Calculated properties

1. orthorhombic SrGaBi in Pnma: r²SCAN+rVV10 enthalpy of formation -0.66 eV atom⁻¹
2. tetragonal CaPtGa₅ in P4/mmm: r2SCAN enthalpy of formation -0.49 eV atom⁻¹
3. Zr2MoPt in Fm-3m: HSE06 enthalpy of formation -0.64 eV atom⁻¹
4. tetragonal MgZn₂WN₄ in I-42m: r2SCAN enthalpy of formation -0.63 eV atom⁻¹
5. Zr2CN4 in P-3m1: PBEsol enthalpy of formation -1.22 eV atom⁻¹
6. cubic RbCdF₃ in Pm-3m: RPA@r²SCAN enthalpy of formation -2.63 eV atom⁻¹
7. monoclinic HgN₂F₂ in C2/m: r²SCAN+rVV10 enthalpy of formation -0.94 eV atom⁻¹
8. hexagonal NbB₂: rev-vdW-DF2 enthalpy of formation -0.74 eV atom⁻¹; vs expt.: formation enthalpy -251.2 kJ/mol (298 K)
9. rhombohedral CaLaBiZrO₆ in R3: HSE06 enthalpy of formation -2.91 eV atom⁻¹
10. monoclinic Ta₃Nb₂V in C2/m: r2SCAN enthalpy of formation 0.01 eV atom⁻¹
11. tetragonal Sn₂SiGeO₈ in I-4m2: HSE06 enthalpy of formation -1.88 eV atom⁻¹
12. orthorhombic Cd₃Hg₃Se₂Te₄ in C222: r²SCAN+D3(BJ)-ATM enthalpy of formation -0.39 eV atom⁻¹
13. Ba2Re6S11 in R-3c: r2SCAN enthalpy of formation -1.06 eV atom⁻¹
14. tetragonal MgHf₂ZrN₄ in I4/mmm: r2SCAN enthalpy of formation -1.83 eV atom⁻¹
15. tetragonal Li₄IrCuGe₂ in P-4m2: r2SCAN enthalpy of formation -0.39 eV atom⁻¹
16. TiCuZn6 in Amm2: r2SCAN enthalpy of formation -0.09 eV atom⁻¹